First-principles data

DFT (LDA) run on L11 PtCu (R-3m) finished: cell volume (hexagonal axes, 6 atoms) = 78.22 Å³
revPBE run on B1 PbS finished: cell volume (Z = 4) = 223.7 Å³
DFT (r2SCAN) run on Pd5HgAs (P4/mmm) finished: cell volume = 114.1 Å³, number of atoms in the cell = 7
DFT-PBEsol run on CsNaF2 (R-3m) finished: cell volume (hexagonal axes) = 227.0 Å³, number of formula units Z = 3
PET-OMat-S+D3(BJ) (machine-learned potential) run on Se (P3_121) finished: cell volume = 75.89 Å³, number of atoms in the cell = 3
DFT-PBE run on Mg2CdZnCu2O6 (Cm) finished: cell volume = 306.5 Å³, number of formula units Z = 2
DFT-PBEsol run on Ru3PtAl4 (R-3m) finished: cell volume (hexagonal axes, 24 atoms) = 319.1 Å³
rVV10+SOC run on Pb2CdS3 (Immm) finished: cell volume = 302.8 Å³, number of atoms in the cell = 12
MACE-MPA-0 (machine-learned potential) run on CoPt2Ni (R-3m) finished: cell volume (hexagonal axes, Z = 3) = 164.3 Å³
DFT (r2SCAN) run on Li2InAlS2Se2 (P1) finished: cell volume = 183.6 Å³, number of formula units Z = 1
AM05 run on L12 TiPd3 (Pm-3m) finished: cell volume (4 atoms) = 57.61 Å³
r2SCAN+D3 run on tetragonal CsO2 (I4/mmm) finished: cell volume (Z = 2) = 141.8 Å³
DFT (r2SCAN) run on Y3Ni5Al19 (Cmcm) finished: cell volume (Z = 4) = 1730 Å³, volume per atom = 16.02 Å³
PET-OMat-S (machine-learned potential) run on CoIrRu16 (C2/m) finished: cell volume = 492.8 Å³, number of atoms in the cell = 36
EAM (force field) run on Fe4PtNi3 (C2/m) finished: cell volume (Z = 2) = 183.7 Å³, volume per atom = 11.48 Å³
TM run on Ti2Te (P6_3/mmc) finished: cell volume = 117.1 Å³, number of atoms in the cell = 6